Computed values

When orthorhombic TiTaNb₁₄ (space group Cmmm) is calculated with r²SCAN, the interband ε2 (0.5 eV) is 98, the interband ε2 (0.75 eV) is 26, the interband ε2 (1 eV) is 16, the interband ε2 (1.25 eV) is 15, the interband ε2 (1.5 eV) is 15 and the interband ε2 (2 eV) is 16.

When orthorhombic Zr₃CBi (space group Cmcm) is calculated with r²SCAN, the interband ε2 (0.5 eV) is 46, the interband ε2 (0.75 eV) is 36, the interband ε2 (1 eV) is 28, the interband ε2 (1.25 eV) is 24, the interband ε2 (1.5 eV) is 23 and the interband ε2 (2 eV) is 16.

We ran r²SCAN on monoclinic ScAu₄In (space group C2/m) and found that its interband ε2 (0.5 eV) is 47, its interband ε2 (0.75 eV) is 37, its interband ε2 (1 eV) is 29, its interband ε2 (1.25 eV) is 23, its interband ε2 (1.5 eV) is 32 and its interband ε2 (2 eV) is 24.

When Hf2Ti3Si4 (space group P21/c) is calculated with r²SCAN, the interband ε2 (3 eV) is 14 and the interband ε2 (5 eV) is 11.

We ran r2SCAN+rVV10 on monoclinic La₆GeAs₂S₃ (space group C2/m) and found that its interband ε2 (0.5 eV) is 2.7, its interband ε2 (0.75 eV) is 2.0, its interband ε2 (1 eV) is 2.2, its interband ε2 (1.25 eV) is 4.4, its interband ε2 (1.5 eV) is 5.2 and its interband ε2 (2 eV) is 4.4.

We ran r²SCAN on orthorhombic Sr₂Au₅Zn₅ (space group Pmmm) and found that its interband ε2 (0.5 eV) is 97, its interband ε2 (0.75 eV) is 44, its interband ε2 (1 eV) is 27, its interband ε2 (1.25 eV) is 15, its interband ε2 (1.5 eV) is 13 and its interband ε2 (2 eV) is 9.6.

When monoclinic Sr₂Ga₃Si₂ (space group C2/m) is calculated with r²SCAN, the interband ε2 (3 eV) is 17 and the interband ε2 (5 eV) is 6.2.

We ran r²SCAN on tetragonal Ca₂MgPd₃Ge₄ (space group P-4m2) and found that its interband ε2 (0.5 eV) is 78, its interband ε2 (0.75 eV) is 40, its interband ε2 (1 eV) is 27, its interband ε2 (1.25 eV) is 22, its interband ε2 (1.5 eV) is 17 and its interband ε2 (2 eV) is 7.8.

We ran r²SCAN on Nb2MoCr (space group Imma) and found that its interband ε2 (3 eV) is 23 and its interband ε2 (5 eV) is 17.

We ran r²SCAN on tetragonal CaMgZn₂Al (space group I-4m2) and found that its interband ε2 (0.5 eV) is 31, its interband ε2 (0.75 eV) is 25, its interband ε2 (1 eV) is 19, its interband ε2 (1.25 eV) is 16, its interband ε2 (1.5 eV) is 20 and its interband ε2 (2 eV) is 21.

We ran r²SCAN on tetragonal NbPt₅Cu (space group P4/mmm) and found that its interband ε2 (0.5 eV) is 37, its interband ε2 (0.75 eV) is 29, its interband ε2 (1 eV) is 29, its interband ε2 (1.25 eV) is 30, its interband ε2 (1.5 eV) is 28 and its interband ε2 (2 eV) is 31.

When tetragonal Mn₂Ni₉Al (space group P4/mmm) is calculated with r²SCAN, the interband ε2 (0.5 eV) is 40, the interband ε2 (0.75 eV) is 39, the interband ε2 (1 eV) is 32, the interband ε2 (1.25 eV) is 32, the interband ε2 (1.5 eV) is 24 and the interband ε2 (2 eV) is 31.

We ran r²SCAN on orthorhombic NbRu₆Al₅ (space group Cmmm) and found that its interband ε2 (3 eV) is 20 and its interband ε2 (5 eV) is 8.9.

When one-dimensional long-period superstructure PdCu3 (space group P4/mmm) is calculated with r²SCAN, the interband ε2 (3 eV) is 9.5 and the interband ε2 (5 eV) is 5.2.

When Y3PtIn5 (space group P-62m) is calculated with r²SCAN, the interband ε2 (0.5 eV) is 35, the interband ε2 (0.75 eV) is 30, the interband ε2 (1 eV) is 23, the interband ε2 (1.25 eV) is 22, the interband ε2 (1.5 eV) is 22 and the interband ε2 (2 eV) is 25.

We ran r2SCAN+rVV10 on Sr2GaBiAs (space group P21/m) and found that its interband ε2 (3 eV) is 10 and its interband ε2 (5 eV) is 7.9.